First-principles data

Within SevenNet-0 (machine-learned potential), Cs2BaCdAs2 in Pccm, orthorhombic is found to have an energy relative to the P-4m2 order of -12.12 meV/atom.